At the PET-OMat-S (machine-learned potential) level, HgCdSSe (P3m1) shows a conventional cell volume of 227.5 Å³ and a number of formula units Z of 2.

At the MS1 level, BaPbWO6 (P312) shows a conventional cell volume of 151.3 Å³ and a number of formula units Z of 1.

At the DFT-r2SCAN level, AgFeSe2 (P-4m2) shows a conventional cell volume (Z = 1) of 96.08 Å³ and a volume per atom of 24.02 Å³.

According to DFT-r2SCAN, CaTiO3 (R-3c) has a conventional cell volume (hexagonal axes) of 336.0 Å³, a number of atoms in the cell of 30 and a volume per atom of 11.20 Å³.

At the DFT-r2SCAN level, Ti9Si5Te2 (P21/c) shows a conventional cell volume (64 atoms) of 1055 Å³.

At the DFT-PBE level, Gd6Mg2Zn (P-62m) shows a conventional cell volume of 263.4 Å³, a number of atoms in the cell of 9 and a volume per atom of 29.27 Å³.

According to PET-MAD-S 1.6 (machine-learned potential), Sc5B (C2/m) has a conventional cell volume (Z = 2) of 269.3 Å³.

At the DFT-r2SCAN level, Rh4CuAl3 (Pmmm) shows a conventional cell volume (Z = 1) of 104.5 Å³.

According to DFT (LDA), CoAu6Si (P4/mmm) has a conventional cell volume (8 atoms) of 125.7 Å³.

At the DFT-PBEsol level, In2Al3As5 (C2) shows a conventional cell volume of 496.6 Å³ and a number of atoms in the cell of 20.

At the r2SCAN+rVV10 level, CsSnAs (P-43m) shows a conventional cell volume of 445.3 Å³ and a number of formula units Z of 4.

According to DFT-r2SCAN, MnV2WO8 (Cmmm) has a conventional cell volume (Z = 2) of 251.3 Å³.

According to r2SCAN+rVV10, InGaS2 (R3m) has a conventional cell volume (hexagonal axes, 12 atoms) of 284.9 Å³ and a volume per atom of 23.74 Å³.

According to DFT-PBEsol, K2HfCl4Br2 (I4/m) has a conventional cell volume of 526.4 Å³, a number of formula units Z of 2 and a volume per atom of 29.24 Å³.

At the DFT-r2SCAN level, ZrTi2Al2 (P4/mbm) shows a conventional cell volume of 178.2 Å³ and a number of formula units Z of 2.

According to DFT-r2SCAN, tetragonal Sr2MgTeO6 has a conventional cell volume (20 atoms) of 248.8 Å³.